Compound	Symmetry	Functional	Result
CuAu-I AlGaAs2	-	TPSS	cell volume V 93.07 Å³; number of atoms in the cell 4
LaNiZn intermetallic	P-62m, No. 189	DFT (r2SCAN)	cell volume V (Z = 3) 177.6 Å³; volume per atom 19.73 Å³
LaMg2Cu2	C2/m	DFT (r2SCAN)	cell volume V 217.6 Å³; number of formula units Z 2
Mg2PtSi (magnesium platinum silicide)	P63/mmc, No. 194	hybrid DFT (HSE06)	cell volume V (8 atoms) 134.4 Å³
K2TaNbO6 (potassium tantalum niobium oxide)	P4/mmm, No. 123	revPBE	cell volume V 132.8 Å³; number of formula units Z 1; volume per atom 13.28 Å³
Y6NiCu5Si6 (yttrium nickel copper silicide)	P-62m, No. 189	DFT-PBEsol	cell volume V (Z = 1) 322.9 Å³; volume per atom 17.94 Å³
CaCd2SSe2	Imm2	DFT (r2SCAN)	cell volume V (Z = 2) 355.0 Å³; volume per atom 29.58 Å³
LuFe2O4 (lutetium iron oxide)	R-3m, No. 166	vdW-DF2	cell volume V (hexagonal axes, Z = 3) 272.2 Å³